DFT (r2SCAN) gives HfSiAs (P4/nmm) a Hf 5d partial density of states at the Fermi level per eV per Hf atom of 0.38, a Si 3p partial density of states at the Fermi level per eV per Si atom of 0.18, an As 4s partial density of states at the Fermi level per eV per As atom of 0.015 and an As 4p partial density of states at the Fermi level per eV per As atom of 0.27.